Calculations on C6H16Br4Cu2N2 in P21/c with r2SCAN+rVV10 yield a CBM effective mass of 0.76 m_0.
With HSE06, we obtain for the (110) face of orthorhombic BeCsAsO4 in Pna21, no. 33 (outermost layer a half-occupied layer of O, subsurface 2 Cs, from the bulk band edges) an E_vac − E_VBM of 7.16 eV.
With r²SCAN, we obtain for tetragonal CuRh3Ca2As4 in P-4m2, no. 115 a magnitude of CQ(Cu) of 5.44 MHz and a highest-frequency Cu NQR line of 2.72 MHz.
Calculations on tetragonal AuPt9Cr2 in P4/mmm, no. 123 with r²SCAN yield a max. atomic-sphere spin moment ms of 3.13 Bohr magnetons.
With r2SCAN+rVV10 with HSE06 band edges, we obtain for interstitial H in InS in R3m a photoluminescence linewidth at 300 K for recombination of a conduction-band electron with the defect in charge state 0 of 0.31 eV.
Calculations on LaYPt4Ge4 in P4mm with r²SCAN yield a worst-axis ρ0λ of 42.7 ×10⁻¹⁶ Ω m².
With r²SCAN, we obtain for tetragonal IrRhCaSi2 in I-4m2, no. 119 a Drude plasma frequency of 4.58 eV, a r.m.s. Fermi speed of 7.21 ×10⁵ m/s, a ρλ of 17.1 ×10⁻¹⁶ Ω m², a minimum plasma energy ħω_p of 4.17 eV, a maximum plasma energy ħω_p of 5.32 eV and a product of bulk resistivity and mean free path (ρ0λ) along the optimal axis of 13.7 ×10⁻¹⁶ Ω m².
Calculations on P-6m2 MoP(10-10) on P-1 HfZrO4(001) [baddeleyite (001)] with r2SCAN+rVV10 yield a shortest nearest-neighbor distance across the interface of 1.63 Å and an interface dipole (ID) of 0.519 eV.
With r²SCAN, we obtain for tetragonal PdRh6Mn in P4/mmm, no. 123 a second-order elastic constant C11 of 339 GPa, a second-order elastic constant C12 of 185 GPa, a second-order elastic constant C13 of 180 GPa, a second-order elastic constant C33 of 341 GPa, a second-order elastic constant C44 of 151 GPa and a second-order elastic constant C66 of 149 GPa.
Calculations on tetragonal K2TeBr4 in I4/mmm, no. 139 with r2SCAN+rVV10 shifted to the HSE06 gap yield a static refractive index n(0) of 2.01, an ion-clamped dielectric constant of 4.05, a refractive index at 589 nm of 2.12, a birefringence Δn at long wavelengths of 0.481, an optical anisotropy Δn (589 nm) of 0.590 and an energy at which direct absorption first reaches 1 per micrometre of 2.84 eV.
Calculations on triclinic Fe7Sb10O18Cl8 in P-1, no. 2 with r2SCAN+U+rVV10 yield a total spin moment (SOC included) of 4.00 μB per formula unit.
With r2SCAN+rVV10, we obtain for Fm-3m Au(110) on C2/c ZrMo2O8(001), fit 2 a shortest nearest-neighbor distance across the interface of 2.41 Å and an interface dipole (ID) of -0.125 eV.